{"compound": "orthorhombic Mg2CdTeSe2", "space_group": "Cmc2_1", "system": "positive charge carriers (holes)", "method": "HSE06 + spin-orbit coupling", "thermoelectric power at 900 K and a carrier density of 1e+18 cm⁻³ [uV/K]": 727, "thermoelectric power at 900 K and a carrier density of 1e+19 cm⁻³ [uV/K]": 529, "thermoelectric power at 900 K and a carrier density of 1e+20 cm⁻³ [uV/K]": 332, "thermoelectric power at 900 K and a carrier density of 1e+21 cm⁻³ [uV/K]": 148}
{"compound": "orthorhombic RbCdAuS2", "space_group": "Pcca", "system": "conduction-band electrons", "method": "HSE06 + spin-orbit coupling", "thermoelectric power at 900 K and a carrier density of 1e+18 cm⁻³ [uV/K]": -592, "thermoelectric power at 900 K and a carrier density of 1e+19 cm⁻³ [uV/K]": -395, "thermoelectric power at 900 K and a carrier density of 1e+20 cm⁻³ [uV/K]": -209, "thermoelectric power at 900 K and a carrier density of 1e+21 cm⁻³ [uV/K]": -74}